Computed values

crystal  symmetry  method  result
cubic SrVO$_{3}$  Pm$\bar{3}$m  r2SCAN+rVV10  unit cell volume 56.21 Å³; number of formula units Z 1
C8H8CaO8  P-1  r2SCAN+rVV10  unit cell volume (Z = 2) 463.5 Å³; volume per atom 9.270 Å³
Sr$_{2}$Ti$_{2}$O$_{5}$  P4/mmm  r²SCAN  unit cell volume (Z = 1) 117.5 Å³; volume per atom 13.05 Å³
Ti$_{3}$V$_{2}$Hf$_{3}$  Immm  PBEsol  unit cell volume 277.3 Å³; number of formula units Z 2; volume per atom 17.33 Å³
Ba2Zn7Sn  P-4m2  PET-OMat-S (machine-learned potential)  unit cell volume 236.3 Å³; number of atoms in the cell 10
GaB5N6  P-62m  r2SCAN+D3(BJ)  unit cell volume 114.8 Å³; number of atoms in the cell 12; volume per atom 9.563 Å³
Ba2Fe3O5  Immm  SevenNet-0 (machine-learned potential)  unit cell volume (20 atoms) 302.7 Å³; volume per atom 15.13 Å³
Na$_{2}$EuYb$_{2}$  P$\bar{3}$m1  r2SCAN+rVV10  unit cell volume (Z = 1) 185.8 Å³
SrAl$_{2}$Ge$_{2}$  P$\bar{3}$m1  r²SCAN  unit cell volume 115.5 Å³; number of formula units Z 1; volume per atom 23.11 Å³
P$_{4}$O$_{8}$  C2/c  r²SCAN  unit cell volume 692.6 Å³; number of atoms in the cell 48
SnSi$_{3}$Ge$_{4}$  Cc  MACE-MPA-0 (machine-learned potential)  unit cell volume 749.2 Å³; number of formula units Z 4
CuVO$_{3}$  Im$\bar{3}$  r²SCAN  unit cell volume 375.3 Å³; number of atoms in the cell 40
La$_{2}$AgCuSb$_{4}$  P$\bar{4}$m2  PBEsol  unit cell volume 204.9 Å³; number of formula units Z 1
CoNi$_{2}$  P$\bar{3}$m1  LDA  unit cell volume 30.04 Å³; number of atoms in the cell 3; volume per atom 10.01 Å³
NbZrTi2Si4  Pmmm  PBEsol  unit cell volume 122.7 Å³; number of atoms in the cell 8
Ti$_{2}$Ni$_{6}$B  Fm$\bar{3}$m  BEEF-vdW  unit cell volume 416.2 Å³; number of formula units Z 4